[r2SCAN+rVV10] SrThAs2 (space group R-3m), (10-14) surface: surface energy per unit area = 0.77 J/m^2
[r2SCAN+rVV10] Mo2CoAs3 (space group P63/mmc): maximum local magnetic moment = 0.23 μB, magnetization = 0.00 T, modulus of the electron spin polarization P(EF) = 0.00 %
[r2SCAN] La8FeSn2 (space group C2/m): electronic density of states N(EF) with SO coupling = 0.85 per eV per atom
[vdW-DF2] HgNi (space group Pm-3m), (001) biaxial strain, ε = -2.25%: lowest optical-branch frequency at the BZ center (negative for an imaginary mode) = 120.3 cm⁻¹
[r2SCAN] chalcopyrite BeGeN2: CBM effective mass = 0.37 mₑ
[r2SCAN+U] BiNiO4 (space group I41md): bulk modulus B = 146 GPa
[r2SCAN+rVV10] Lu2O3 (100) with a WSi2 (001) overlayer: smallest cross-interface atomic separation = 1.62 Å, interface dipole potential = 0.38 eV
[HSE06] Rb2NiCrSe4 (space group Fddd): computed band-gap energy = 1.45 eV
[r2SCAN+rVV10 shifted to the HSE06 gap] C2H4N8O2Zn (space group C2/c): direct optical absorption onset E_onset at 1 μm⁻¹ = 5.78 eV, computed offset of the absorption onset above the band gap = 0.14 eV, direct optical absorption onset E_onset at 10 μm⁻¹ = 5.81 eV, coefficient of direct absorption for 589 nm light = 0.00 per μm, η_max of an ideal 0.5 μm thick solar cell (direct transitions only) = 0.0 %
[r2SCAN] ScGeNbO6 (space group P42nm): electron–LO-phonon coupling constant αe = 2.73, electron-polaron binding energy Eb = 246 meV, electron effective mass including polaronic renormalisation = 2.7 mₑ, Fröhlich polaron coupling constant for holes = 2.94, binding energy E_pol of a hole polaron = 267 meV, polaron-renormalized hole effective mass = 3.6 mₑ
[r2SCAN] Sc2Hf2Sn2C (space group I4/mmm): colour parameter L* = 75, a* (CIELAB colour) = -6, CIELAB b* (+ yellow, − blue) = 4, colour coordinate C* (CIELAB) = 7
[SG4] Pd6AlSn2 (space group P-62m): electronic density of states near the Fermi level (within about 0.2 eV) = 0.333 states/eV per atom
[r2SCAN with HSE06 band edges] a-Al2O3 covered by crystalline HfZrN2, with 2 O/nm² at the interface (remark: a learned potential made the glass; doubtful): p-type SBH = 4.506 eV
[PBEsol] CaZn4O5 (space group I4/mmm): lowest optical-branch frequency at the BZ center (negative for an imaginary mode) = 27.73 cm⁻¹
[r2SCAN+U] GaCrV2O6 (space group R3): mean vibrational wavenumber of the Ga sublattice = 221 cm⁻¹, mean vibrational wavenumber of the Cr sublattice = 305 cm⁻¹, mean vibrational wavenumber of the V sublattice = 295 cm⁻¹, mean vibrational wavenumber of the O sublattice = 458 cm⁻¹
[HSE06 with spin–orbit coupling] MgCdSi2P4 (space group I-4), conduction electrons: thermoelectric power at 300 K and a carrier density of 1e+18 cm⁻³ = -371 μV/K, thermoelectric power at 300 K and a carrier density of 1e+19 cm⁻³ = -183 μV/K, thermoelectric power at 300 K and a carrier density of 1e+20 cm⁻³ = -57 μV/K
[r2SCAN] ordered NiGe0.5Si0.5 (space group Pmn21): resistivity temperature coefficient α at 300 K = 0.37 % per K, electrical resistivity at 77 K = 1.5 μΩ cm, 300 K resistivity of a 8 nm line along the most conductive of the three axes = 19 μΩ cm, current-weighted average electron MFP ⟨ℓ⟩ at 300 K = 12 nm, Drude relaxation time at 300 K = 16 fs, carrier thermal conductivity at 300 K according to the Wiedemann–Franz law = 68 W/(m·K)
[MACE-MPA-0 (machine-learned potential)] Nb2VMn (space group Fm-3m): polycrystalline longitudinal sound velocity = 5.774 km/s, speed of sound (shear waves, polycrystal) = 2.622 km/s, elastic Debye temperature θD = 355.8 K
[r2SCAN with HSE06 band edges] Sr3P6O6N8 (space group P-3), substitutional manganese impurity at the strontium site, site 2d, (x, y, z) = (1/3, 2/3, 0.12), μi set by the compound's decomposition phases (remark: further charges may be stable): formation energy (EF = Eg/2) = 2.90 eV
[r2SCAN+rVV10 shifted to the HSE06 gap] HfTe5 (space group Cm): computed offset of the absorption onset above the band gap = 0.36 eV, direct optical absorption onset E_onset at 10 μm⁻¹ = 1.08 eV, coefficient of direct absorption for 589 nm light = 65 per μm, η_max of an ideal 0.5 μm thick solar cell (direct transitions only) = 13.0 %
[r2SCAN] AgBiI4 (space group Imma): energy separation between the highest and second-highest valence bands at the VBM k-point = 0.03 eV
[r2SCAN+rVV10] AlGeTe3 (space group Cmc21): ρλ product along the least favorable axis = 79.3 ×10⁻¹⁶ Ω m²
[r2SCAN] MnFeB (space group Cmcm): electric field gradient (EFG) Vzz at boron nuclei = -0.01 ×10²¹ V/m²
[r2SCAN] Li6Sb2S7 (space group C2/m): real part of the dielectric function at 633 nm = 6.2, imaginary dielectric function ε2(633 nm) = 2.7